formula & symmetry & method & result \\
\hline
orthorhombic Cs₂CuAs & No. 63 & PET-MAD-S 1.6 (machine-learned potential) & conventional cell volume 561.2 Å³; number of formula units Z 4 \\
MgCu3 & Pmmn & DFT-PBEsol & cell volume V (Z = 2) 103.1 Å³; volume per atom 12.89 Å³ \\
AlB2-type TaB2 & P6/mmm & MACE-MPA-0 (machine-learned potential) & unit-cell volume (3 atoms) 27.66 Å³ \\
hexagonal HfMoN₂ & No. 187 & DFT-PBEsol & cell volume V (Z = 1) 42.34 Å³; volume per atom 10.59 Å³ \\
HfZrSe10 & Amm2 & r2SCAN+D3(BJ)-ATM+SOC & unit cell volume (24 atoms) 632.0 Å³ \\
tetragonal AlBAs₂ & No. 115 & DFT-PBEsol & volume of the unit cell (4 atoms) 72.13 Å³ \\
Mg3Rh2Ga & Fd-3m & DFT-r2SCAN & cell volume (96 atoms) 1602 Å³ \\
BaZn2Si2 & I4/mmm & DFT-r2SCAN & unit cell volume (Z = 2) 204.3 Å³ \\
orthorhombic Co₃Pd₂Ni & No. 74 & DFT-r2SCAN & unit-cell volume (Z = 4) 298.1 Å³ \\
cubic HfSe₂ & No. 225 & DFT (LDA) & conventional cell volume 264.6 Å³; number of atoms in the cell 12 \\
rhombohedral Ca₄ZnO₅ & No. 166 & r2SCAN+rVV10 & cell volume (hexagonal axes) 381.3 Å³; number of atoms in the cell 30; volume per atom 12.71 Å³ \\
orthorhombic K₂Co₃(SO₄)₃(OH)₂·2H₂O & No. 36 & r2SCAN+U & unit-cell volume 1316 Å³; number of atoms in the cell 120 \\
monoclinic SnPb₃TeSe₃ & No. 8 & DFT-PBE & volume of the unit cell 503.7 Å³; number of atoms in the cell 16 \\
rhombohedral Li₃Al₂ & No. 166 & DFT-HSE06 & unit cell volume (hexagonal axes) 239.8 Å³; number of atoms in the cell 15 \\
orthorhombic RbGa₂AlF₈ & No. 67 & r2SCAN+rVV10 & unit cell volume 649.4 Å³; number of atoms in the cell 48; volume per atom 13.53 Å³ \\
orthorhombic TiMo & No. 65 & DFT-PBEsol & unit-cell volume 61.58 Å³; number of formula units Z 2; volume per atom 15.40 Å³ \\
tetragonal EuPt₂Al₂ & No. 129 & DFT-r2SCAN & unit cell volume (Z = 2) 191.5 Å³ \\
rhombohedral PdNi₃ & No. 166 & DFT-PBEsol & cell volume V (hexagonal axes, 12 atoms) 139.5 Å³ \\
rhombohedral Sb₃Al₅PAs₇ & No. 160 & MACE-MPA-0 (machine-learned potential) & unit cell volume (hexagonal axes, 48 atoms) 1336 Å³ \\
tausonite (SrTiO₃) & - & PBEsol+U & unit cell volume (Z = 1) 59.41 Å³ \\
tetragonal Ir₄Zn₅ & No. 139 & PET-OMat-S (machine-learned potential) & unit-cell volume (18 atoms) 258.4 Å³ \\
monoclinic Zn₄Se₃Cl₂ & No. 4 & r2SCAN+rVV10 & cell volume V (Z = 2) 411.3 Å³ \\
cubic Ra₂SbCl & No. 225 & HSEsol & cell volume 579.2 Å³; number of formula units Z 4 \\
tetragonal TiNiSi₂ & No. 123 & DFT-PBEsol & conventional cell volume 49.71 Å³; number of formula units Z 1 \\
rhombohedral Hg₇S₅Se₂ & No. 160 & Stillinger-Weber (force field) & volume of the conventional unit cell (hexagonal axes, 42 atoms) 1089 Å³ \\
monoclinic Zr₂TiNi₂Pd₂As₄ & No. 6 & DFT-r2SCAN & unit cell volume 183.1 Å³; number of formula units Z 1 \\
tetragonal Ag₃CrO₄Cl & No. 129 & PET-MAD-S 1.6 (machine-learned potential) & cell volume V 286.2 Å³; number of atoms in the cell 18 \\
hexagonal LiSiN & No. 186 & r2SCAN+rVV10 & conventional cell volume 64.26 Å³; number of formula units Z 2; volume per atom 10.71 Å³ \\
tetragonal Rh₃Cu₂Ag₂ & No. 139 & PET-OMat-S (machine-learned potential) & unit cell volume (14 atoms) 203.4 Å³ \\
tetragonal ordered Ta₀.₅Nb₀.₅C & No. 123 & RPBE & unit cell volume (4 atoms) 45.55 Å³; volume per atom 11.39 Å³ \\
trigonal RbNaRuF₆ & No. 149 & DFT-PBEsol & unit-cell volume (Z = 1) 164.8 Å³ \\
tetragonal Al₂InN₃ & No. 139 & DFT (LDA) & unit-cell volume (12 atoms) 117.4 Å³ \\